We ran HSE06 with spin–orbit coupling on holes in barium platinum arsenide (BaPt4As6) in C2/c and found that its thermoelectric power (TEP) at 900 K with doping of 1e+18 per cubic centimetre is 89 μV K⁻¹, its thermoelectric power (TEP) at 900 K with doping of 1e+19 per cubic centimetre is 417 μV K⁻¹, its thermoelectric power (TEP) at 900 K with doping of 1e+20 per cubic centimetre is 260 μV K⁻¹ and its thermoelectric power (TEP) at 900 K with doping of 1e+21 per cubic centimetre is 95 μV K⁻¹.